DFT results

Within r2SCAN, against HSE06's band edges, Hᵢ in InAlAs₂ [Pna2₁] is found to have a donor CTL below the CB minimum of 0.69 eV, a deepest defect transition level, from the nearer of the VBM and CBM of 0.69 eV, an acceptor energy level EA measured from the top of the valence band of 0.91 eV and a ΔE_form(H_i, q = +1) at the VBM of 1.08 eV. Mg_La in La₄N₂Se₃ [C2/c] (site 8f at 0.16 0.42 0.57) was studied in DD-RSH-CAM, where its ε(2+/3+) − Ev equals 0.98 eV and its Ec − ε(2+/3+) equals 1.62 eV. Within r²SCAN, Ti₆CN₅ [C2/m] is found to have a density of 5.33 g/cc, a decomposition energy ΔEd (compound minus competing phases) of -6 meV/atom, an E_coh of 6.78 eV/atom and a density of states at the Fermi energy of 0.34 per eV per atom. Within r2SCAN+rVV10, a chemically disordered alloy of TiSe₁.₅₂₄Te₀.₄₇₆ [P3̄m1] is found to have an average Ti–Te nearest-neighbor distance of 2.76 Å and an average Ti–Se nearest-neighbor distance of 2.55 Å. the BiInTa₂O₈(1 0 1̄) surface [P1̄] was studied in r²SCAN, where its surface formation energy equals 0.91 J/m^2. Within r2SCAN+U, Ba3Zr2MoO9 [C2/m] is found to have an average phonon frequency of the Ba atoms of 100 cm⁻¹, an average phonon frequency of the Zr atoms of 234 cm⁻¹, an average phonon frequency of the Mo atoms of 247 cm⁻¹ and an average phonon frequency of the O atoms of 371 cm⁻¹. Cr(110) on N-terminated tungsten carbide-structured TaN(101̄2) was studied in r2SCAN+rVV10, where its work of separation (WoS) equals 3.33 J/m^2, its work of adhesion Wad (at most 2γ_metal) equals 3.33 J/m^2, its contact angle equals 86 ° and its metal–substrate distance equals 1.34 Å. LuCu₂O₄ [C2/c] was studied in r²SCAN, where its formation energy relative to the convex hull equals 0.0 meV/atom, its E_coh equals 5.24 eV/atom and its density equals 8.27 g/cc. Within r2SCAN+SOC, the (100) surface of SrYGa4 [I-4m2] (6.3 Å film) is found to have a WF of 3.65 eV. Within r²SCAN, Cs₄B₉S₉ [P1̄] is found to have a conduction-band effective mass of 2.00 mₑ. Within r²SCAN, CsCl-type CaO is found to have a ⟨ħω_LO⟩ of 67 meV. In₄S₅Te [C2/m] was studied in rev-vdW-DF2, where its minimum optical phonon frequency ω_min at the Γ point (imaginary modes negative) equals -67.41 cm⁻¹. Within r2SCAN + spin-orbit coupling, BaSb₂O₆ [Fddd] is found to have a valence-band spin splitting of 0.00 meV, a valence-band spin-splitting coefficient α of 0.00 eV Å, a conduction-band spin splitting of 0.00 meV and a k-linear conduction-band spin-splitting coefficient of 0.00 eV Å. W_Lu in Lu₆WO₁₂ [R3̄] was studied in r2SCAN with HSE06 band edges (remark: further charges may be stable), where its unpaired electron number in the q = +3 state equals 0.00 and its unpaired electron number in the q = +2 state equals 1. Within r²SCAN, NiPd14Te [Amm2] is found to have a mean net atomic charge of Ni from Bader analysis of 0.35 e, a mean net atomic charge of Pd from Bader analysis of -0.06 e and a mean net atomic charge of Te from Bader analysis of 0.44 e. Pb2ZrTiO6 [P4mm] was studied in r²SCAN (remark: signs depend on the cell's orientation), where its nonlinear optical coefficient d31 equals -11.3 pm/V and its nonlinear optical coefficient d33 equals 0.42 pm/V.